Computed values

La2Pt4Al3 (Cmce) by r²SCAN => superconducting gap variation over the Fermi surface (r2SCAN) 39 %, intrinsic coherence length ξ0 from r²SCAN 143 nm, r2SCAN London penetration depth λL in the clean limit 93 nm, λ⟨ω²⟩ (r2SCAN) 116 meV², logarithmic average phonon frequency ω_log in r2SCAN 8.7 meV